Calculated properties

* Sr2IrInO6 in C2/m, neutral Sr vacancy, 30-atom cell: vdW-DF2 density of states within about 0.4 eV of the Fermi level 0.509 states/eV per atom, spin polarisation near the Fermi level -17.46 %, net spin moment of the cell 4.975 μB, largest spin moment on one atom 1.145 μB
* AuSO4 in No. 82: LDA (remark: doubtful: the average over energy may be far from the value at the Fermi level itself, and can even change the other way) density of states within about 0.4 eV of the Fermi level 0.418 states/eV per atom